- double perovskite Ca₂AlTaO₆: r2SCAN m_e* 1.80 mₑ
- K₄Ti₄OBr₁₂ (C2/m): HSE06 largest sphere-integrated Ti moment magnitude 0.94 μ_B
- a-Mg₀.₉La₀.₁O₀.₆₄N₀.₂₇ deposited on Si: r2SCAN with hybrid band edges (remark: a learned potential made the glass; this method failed its lab check) band offset CBM(Mg₀.₉La₀.₁O₀.₆₄N₀.₂₇) − CBM(Si) 0.457 eV, band offset VBM(Si) − VBM(Mg₀.₉La₀.₁O₀.₆₄N₀.₂₇) 1.623 eV
- Ti7O13 (P-1): r2SCAN+U pressure derivative of the highest mode frequency 4.3 cm-1/GPa, γ_i of the highest-frequency mode 1.04, lowest mode gamma of vibrations at 50 cm-1 or higher -1.1, bulk modulus B 194 GPa
- Nb₂S₂IBr (Imm2): r2SCAN+rVV10 n(Br 4p) per atom summed over filled states 5.3, normalized first moment of the occupied Br 4p projected density of states about the VBM -4.22 eV
- perovskite NdScO₃: r2SCAN+U bulk modulus K 174 GPa
- Sb₃PoO₉ (Cmcm): r2SCAN valence-band separation E_v1 − E_v2 within the VBM spin channel 0.00 eV
- Al₃GaO₄ (C2), under biaxial strain of -2% in the (001) plane: HSE06 calculated bandgap energy 3.14 eV
- CuHg₂AlTe₄ (Cm): PBEsol formation energy -0.18 eV/atom
- CuGaTi₂O₆ (R3): vdW-DF-cx (remark: doubtful: it includes the strain energy of another functional's geometry) formation energy -2.52 eV/atom
- Ta₂Mo (Fmmm): PBEsol lowest zone-centre optic mode frequency (negative when imaginary) 103.6 cm-1, electron-phonon coupling strength λ 0.514, conduction-electron mean free path at 300 K 7.472 nm
- Ce₂BeSiC (P2₁/m): r2SCAN density of states at the Fermi energy 1.08 per eV per atom
- YTa4C4 (I4/m): r2SCAN Y-4d N(E_F) per eV per Y atom 0.34, Ta-5d N(E_F) per eV per Ta atom 0.30, C-2p N(E_F) per eV per C atom 0.063
- Zn₄Se₃Te (Amm2): HSE06 calculated widest gap in the density of states around E_F 1.790 eV, calculated occupied-unoccupied gap 1.790 eV
- interface of ZnₓCd₁₋ₓSe (x = 0.6875) with Zn₀.₅₆₂₅Mg₀.₄₃₇₅Se₀.₇₅Te₀.₂₅, coherently strained to (001)-oriented Zn₀.₇₅Cd₀.₂₅Se: HSE06+SOC band offset CBM(Zn₀.₅₆₂₅Mg₀.₄₃₇₅Se₀.₇₅Te₀.₂₅) − CBM(Zn₀.₆₈₇₅Cd₀.₃₁₂₅Se) 0.539 eV, band offset VBM(Zn₀.₆₈₇₅Cd₀.₃₁₂₅Se) − VBM(Zn₀.₅₆₂₅Mg₀.₄₃₇₅Se₀.₇₅Te₀.₂₅) -0.131 eV, calculated bandgap of Zn₀.₆₈₇₅Cd₀.₃₁₂₅Se 1.91 eV, calculated bandgap of Zn₀.₅₆₂₅Mg₀.₄₃₇₅Se₀.₇₅Te₀.₂₅ 2.32 eV
- Ca₂Ir₃O₈ (C2/m), non-spin-polarized: r2SCAN formation energy -1.61 eV/atom